Within HSE06, Zn4SeS3 in R3m is found to have a HSE06 Fermi surface complexity factor for electrons of 1, a me* (HSE06, lightest direction) of 0.19 m_e, a maximum eigenvalue of the electron effective mass tensor at the HSE06 level of 0.19 m_e, a min[E_CB2(k) − E_CB1(k)] for k near the CBM (HSE06) of 1.07 eV, an assured Fermi surface complexity factor for electrons from HSE06 of 1 and an assured conduction-band density of states effective mass at the HSE06 level of 0.19 m_e.